## W3AlB3 (#63)
DFT-r2SCAN results
unit cell volume: 303.8 Å³
number of atoms in the cell: 28
volume per atom: 10.85 Å³

## RbBiIF3 (C2/m)
DFT-r2SCAN results
cell volume: 583.4 Å³
number of atoms in the cell: 24
volume per atom: 24.31 Å³

## KLiTiO3 (#63)
DFT-r2SCAN results
unit cell volume (24 atoms): 300.2 Å³

## NaBiPb2O6 (C2/m)
MACE-MPA-0 (machine-learned potential) results
unit-cell volume (20 atoms): 344.6 Å³
volume per atom: 17.23 Å³

## AcInTe2 (#11)
r2SCAN+SOC results
volume of the unit cell: 274.2 Å³
number of formula units Z: 2

## YRhGa (Pnma)
DFT-r2SCAN results
volume of the unit cell: 226.0 Å³
number of formula units Z: 4
volume per atom: 18.83 Å³

## LiFeVO4 (#74)
r2SCAN+U results
unit-cell volume (28 atoms): 288.1 Å³

## W4Se5Te3 (P3m1)
optB86b-vdW results
unit cell volume (12 atoms): 267.4 Å³